Crystal, Symmetry, Theory, Enthalpy of formation [eV/atom]
NaIn2Pb, P4/mmm, DFT (PBE), -0.10